r²SCAN, corrected for spin-orbit coupling gives Ba5In4Te4S7 (Imm2) a ΔHf of -1.56 eV/atom.
DFT (r2SCAN) gives orthorhombic SrSi2O5 (Cmce) an average linear thermal expansion coefficient at room temperature of 9.6 ppm/K, a mean coefficient of linear thermal expansion from 300 to 1000 K of 11.2 ppm/K, an αL (full QHA, 300 K) of 10.5 ppm/K, an average Gruneisen parameter at room temperature of 1.35, a thermal pressure coefficient γV at room temperature of 3.5 MPa/K and a relative volume increase due to zero-point motion of 0.84 % of volume.
DFT (r2SCAN) predicts that monoclinic SrAu9Zn3 (C2/m) has a resistivity–mean free path product along the worst axis of 16.1 ×10⁻¹⁶ Ω m².
r²SCAN + SOC predicts that tetragonal PdCrGeO6 (P42nm) has a mL(Pd) with spins along the c direction of 0.000 μB, a mL(Cr) with spins along the c direction of -0.029 μB, a Pd orbital moment for magnetization along the a axis of 0.003 μB and a Cr orbital moment for magnetization along the a axis of -0.030 μB.
r²SCAN+U predicts that rhombohedral Na3CoCr3O8 (R-3m) has an electron effective mass in the ab plane of 1.7 m₀ and an electron m* (∥ c) of 3.5 m₀.
hybrid DFT (HSE06) gives rhombohedral CoNi3Si4 (R3) (+2% (11-20) biaxial strain) a mean density of states in a window of roughly ±0.2 eV centred on EF of 0.166 states/eV per atom.
r²SCAN shifted to the HSE06 gap + SOC predicts that orthorhombic SrPb2S3 (Immm) has a calculated onset–gap separation (E_onset − E_gap) of 0.06 eV, an optical absorption edge at 10 μm⁻¹ (direct transitions only) of 1.89 eV, a coefficient of direct absorption for 589 nm light of 16 per μm and an ideal solar cell efficiency for a 0.5 μm thick absorber with direct absorption only of 31.0 %.
r²SCAN+rVV10 gives C18H28N2O2 (P-1) a calculated bandgap of 3.43 eV.
r²SCAN+SOC predicts that Cu10Sn3 (P63/m) (remark: doubtful: it includes the strain energy of another functional's geometry) has a ΔHf of 0.03 eV/atom.
r²SCAN + SOC predicts that orthorhombic Na2ZnSiO4 (Pna21) has a spin splitting ΔEVB of 5 meV and a conduction-band spin splitting of 0.00 meV.
r²SCAN+rVV10 predicts that rhombohedral Rb3AgS2 (R-3c) has a NN Ag–S separation of 2.34 angstrom and a NN Rb–S separation of 3.34 angstrom.
DFT (r2SCAN) predicts that Y2NiAl7 (I41md) has a lightness (L*) of 81, an a* value of 1, a CIELAB b* of 2 and a CIELAB chroma of 2.
r²SCAN+U predicts that orthorhombic Cs2Pu2F7 (Cmmm) has an occupation n_5p per Cs atom of 5.9, a normalized first moment of the occupied Cs 5p projected density of states about EF of -11.10 eV, an occupation n_6d per Pu atom of 0.8, a normalized first moment of the occupied Pu 6d projected density of states about EF of -7.89 eV, an occupation n_5f per Pu atom of 5.6 and a normalized first moment of the occupied Pu 5f projected density of states about EF of -1.48 eV.
DFT (r2SCAN) predicts that trigonal SrMgZn2Al2 (P-3m1) has an electric field gradient Vzz at Sr of -0.94 ×10²¹ V/m², an asymmetry parameter of the electric field gradient at Sr of 0.00, an abs(CQ) for Sr of 6.91 MHz, a position of the highest-frequency peak in the strontium NQR spectrum of 1.15 MHz, an electric field gradient Vzz at Mg of -0.02 ×10²¹ V/m² and an electric field gradient Vzz at Zn of 4.66 ×10²¹ V/m².
DFT (r2SCAN) predicts that orthorhombic Cu2ZnSiTe2S2 (Fmm2) has an effective LO phonon energy ħω_LO of 28 meV.
DFT (r2SCAN) gives Mg8Au2Ga (C2/m) a C11 of 80.4 GPa, a C12 of 30.8 GPa, a C13 of 32.8 GPa, a C22 of 113 GPa, a C23 of 48.4 GPa and a C33 of 90.0 GPa.